Ag2BaSiTe4 (space group I222) was studied in GGA-PBE, where its unit cell volume equals 528.3 Å³, its number of atoms in the cell equals 16 and its volume per atom equals 33.02 Å³. Within r2SCAN+rVV10, 1T-Nb2CS2 (space group P-3m1) is found to have a unit cell volume of 80.45 Å³ and a number of atoms in the cell of 5. defect chalcopyrite ZnIn2Te4 was studied in r2SCAN+rVV10, where its unit cell volume equals 467.6 Å³ and its number of formula units Z equals 2. B2 YZn (space group Pm-3m) was studied in LAK, where its unit cell volume (2 atoms) equals 47.70 Å³. Zn2CdO3 (space group Immm) was studied in r²SCAN, where its unit cell volume equals 130.4 Å³ and its number of formula units Z equals 2. Cd2CSe2Br4 (space group P2/m) was studied in r2SCAN+rVV10, where its unit cell volume equals 269.5 Å³, its number of atoms in the cell equals 9 and its volume per atom equals 29.94 Å³. Within GGA-PBEsol, rock-salt CdTe is found to have a unit cell volume of 214.2 Å³ and a number of formula units Z of 4. Within r²SCAN, fcc Ti is found to have a unit cell volume of 69.34 Å³ and a number of atoms in the cell of 4. alpha-SnO (space group P4/nmm) was studied in r2SCAN+rVV10, where its unit cell volume (Z = 2) equals 68.62 Å³. TiRu2Ag (space group P4/mmm) was studied in PET-MAD-S 1.6 (machine-learned potential), where its unit cell volume equals 60.15 Å³, its number of atoms in the cell equals 4 and its volume per atom equals 15.04 Å³. MgMo3S4 (space group P1) was studied in r²SCAN, where its unit cell volume equals 289.0 Å³ and its number of formula units Z equals 2. Within r²SCAN, CaRhGa5 (space group P4/mmm) is found to have a unit cell volume (Z = 1) of 127.1 Å³.